formula  space group  case  expt.  functional  result
scheelite zirconium germanate  -  -  -  optB86b-vdW  formation energy per atom -2.7 eV per atom
C14 Mn₂Ti(10-11) surface  -  terminated by Ti over 2 Mn and, on the other side, terminated by TiMn over Mn  -  r2SCAN meta-GGA  mean surface energy γ 2.29 J m⁻²; mean tensile surface stress τ (in-plane average) -0.1 N/m
Pnma CaTiO3(010) on I-4 Cu2ZnSnS4(100)  -  -  -  r2SCAN+rVV10 with HSE06 band edges  hole barrier from CaTiO₃ into Cu₂ZnSnS₄ -1.52 eV; electron barrier from Cu₂ZnSnS₄ into CaTiO₃ 1.08 eV
MgPtSr  #129  -  -  r2SCAN meta-GGA  σ_abs/V for a small spherical nanoparticle in water at λ = 400–700 nm 27 μm²/μm³; σ_abs/V for a small spherical nanoparticle in water at λ = 700–1350 nm 4.8 μm²/μm³
SrCu3Au2  P6/mmm  -  -  r2SCAN meta-GGA  shear modulus μ 37.2 GPa; Young's modulus of elasticity 99.2 GPa; ν 0.33; calculated density 10.3 g/cc; modulus of hydrostatic compression 96.9 GPa; universal elastic anisotropy (AU) 0.13
C₂H₅Cu₂N₅O₅S  #14  -  -  r2SCAN+rVV10  electron effective mass mn* (density of states) 9.6 m₀; conduction band effective density of states Nc at 300 K 7.5e+20 cm^-3; energy difference from the first conduction band to the next with the same spin 0.00 eV; effective mass (holes) 15 m₀; effective hole mass for density of states calculations 13 m₀; valence-band effective DOS at 300 K 1.1e+21 cm^-3
CaNi₄P₂  #136  -  -  r2SCAN meta-GGA  imaginary part of the interband dielectric function at 0.5 eV 105; imaginary part of the interband dielectric function at 0.75 eV 47; imaginary part of the interband dielectric function at 1 eV 39; imaginary part of the interband dielectric function at 1.25 eV 28; imaginary part of the interband dielectric function at 1.5 eV 19; imaginary part of the interband dielectric function at 2 eV 14
magnesium metasilicate  #155  -  MgSiO3 (orthorhombic): shear modulus 75.67 GPa (single crystal, 298 K, Hill average from single-crystal elastic constants, Brillouin scattering); MgSiO3 (phase not stated): Young's modulus 90 GPa (ceramic)  PET-OMat-S (machine-learned potential)  Hill shear modulus 117.4 GPa; isotropic Young's modulus in the Voigt–Reuss–Hill (VRH) scheme 294.9 GPa; elastic stiffness c11 350.8 GPa; elastic stiffness c12 144.3 GPa; elastic stiffness c13 99.97 GPa; elastic stiffness c33 428.3 GPa